Calculated properties

| formula | symmetry | system | functional | remark | result |
|---|---|---|---|---|---|
| Zn2(BF4)As | C2 | - | HSE06 | - | calculated direct gap E_g^dir 3.82 eV; calculated SOC-corrected band gap 3.63 eV |
| AsGa2Sr5 | I4/mcm | - | r2SCAN | - | saturation magnetisation μ_0M_s 0.10 T; spin polarization of the density of states at the Fermi level 32 % |
| CrLa2ScSe6 | P2_1/c | - | r2SCAN | - | bulk modulus K 68 GPa |
| Mo2V4W5 | C2/m | - | r2SCAN | - | N(E_F) 0.51 per eV per atom |
| NiO6SnTa | P4_2nm | - | r2SCAN+U | - | effective density of states in the valence band at 300 K 1.1e+20 per cm³; energy offset ΔE to the next same-spin valence band 0.00 eV; separation of the valence-band edges of the two spin channels 0.27 eV |
| InN4Sc2Y | P4mm | - | PBEsol | - | directionally averaged hole effective mass (harmonic mean) 0.380 m_e |
| Bi2O6Sr | P6_3/mcm | - | r2SCAN | - | first-order pressure coefficient of the electronic gap 27.2 meV/GPa; calculated volume deformation potential of the band gap a_V -2.13 eV; calculated volume deformation potential of the minimum direct band gap -2.48 eV; bulk modulus B 78.2 GPa |
| monoclinic BiVO4(010) covered by WO3(001) | - | - | r2SCAN+rVV10 | - | interfacial work of separation 0.450 J m-2; shortest nearest-neighbor distance across the interface 2.57 Å; interface dipole -0.764 eV |
| In2MnO6Sn | R3 | - | r2SCAN+U shifted to the HSE06 gap | - | refractive index in the long-wavelength limit 2.01; ε_∞ 4.03; refractive index at 589 nm 2.07; static electronic birefringence 0.044; birefringence Δn at 589 nm 0.045; energy at which direct absorption first reaches 1 per micrometre 2.93 eV |
| CrMnO8Sb2 | Cmmm | - | r2SCAN | - | magnetic moment 0.58 μB per atom |
| AlSb3Sr3 | Cmce | - | HSE06+SOC | - | σ/τ (undoped, 600 K) 0.0011 ×10¹⁸ per Ω m s; σ/τ (undoped, 900 K) 0.029 ×10¹⁸ per Ω m s |
| YNbO4 | P2/c | holes | r2SCAN+SOC | - | Seebeck coefficient at 600 K and a carrier concentration of 1e+18 cm⁻³ 722 uV/K; Seebeck coefficient at 600 K and a carrier concentration of 1e+19 cm⁻³ 524 uV/K; Seebeck coefficient at 600 K and a carrier concentration of 1e+20 cm⁻³ 330 uV/K; Seebeck coefficient at 600 K and a carrier concentration of 1e+21 cm⁻³ 172 uV/K |
| Cs2NaNi2PtRhTe6 | C2/m | - | r2SCAN+rVV10 | - | V/N 29.2 Å³ per atom |
| Ca2O8P2Sr | R-3m | - | r2SCAN shifted to the HSE06 gap | - | energy at which direct absorption first reaches 1 per micrometre 7.78 eV; calculated absorption onset relative to the band gap 0.33 eV; energy at which direct absorption first reaches 10 per micrometre 7.93 eV; direct optical absorption coefficient α at λ = 589 nm 0.00 per μm; maximum theoretical PV efficiency for a 0.5-micrometer-thick absorber (direct absorption only) 0.0 % |
| (101)-oriented AsPdZr surface | Pmmn | - | r2SCAN | - | surface formation energy 1.37 J m-2 |
| Ca2MoO6Ta | P2_1/m | - | r2SCAN+U | - | closest Ta–O contact distance 1.97 Å; closest Mo–O contact distance 2.07 Å; closest Ca–O contact distance 2.26 Å |
| Li4O6PtSi | C2 | - | r2SCAN | - | SOC-corrected cohesive energy 4.85 eV atom⁻¹ |
| Mg4Pd5Sn6 | R3m | - | r2SCAN | - | stiffness coefficient c11 127 GPa; stiffness coefficient c12 65.8 GPa; stiffness coefficient c13 67.1 GPa; stiffness coefficient c33 128 GPa; stiffness coefficient c44 29.0 GPa; stiffness coefficient c14 -1.1 GPa |
| olivine-type Mg2S4Sn | - | tin antisite on the magnesium site, Wyckoff position 4a (0, 0, 0) | HSE06 | further charges may be stable | charge-state transition level (+2/+1) referenced to the VBM 1.51 eV; charge-state transition level (+2/+1) under the CBM 1.73 eV; charge-state transition level (+1/0) referenced to the VBM 1.66 eV; charge-state transition level (+1/0) under the CBM 1.58 eV |
| CuO6Y3 | P-1 | copper self-interstitial | r2SCAN with HSE06 band edges | further charges may be stable | ZPL for capture of a valence-band hole (initial charge state +1) 1.48 eV |
| CsK2Nb2O8Y | P-3m1 | - | PBEsol | - | ΔE_f -2.67 eV atom⁻¹ |
| CrReO4 | C2/m | - | r2SCAN+U | - | stiffness coefficient c11 313 GPa; stiffness coefficient c12 153 GPa; stiffness coefficient c13 246 GPa; stiffness coefficient c22 421 GPa; stiffness coefficient c23 177 GPa; stiffness coefficient c33 367 GPa |
| non-crystalline Ta24.9Bi5.1O70 | - | - | r2SCAN with HSE06's shift | a learned potential made the glass | calculated optical gap E_opt from Tauc extrapolation 4.513 eV; refractive index at 633 nm 2.147 |
| Co6ErGe6 | P6/mmm | - | r2SCAN | - | Er 5d PDOS at E_F (states/eV/Er atom) 0.16; Co 3d PDOS at E_F (states/eV/Co atom) 0.36; Ge 4s PDOS at E_F (states/eV/Ge atom) 0.009; Ge 4p PDOS at E_F (states/eV/Ge atom) 0.095 |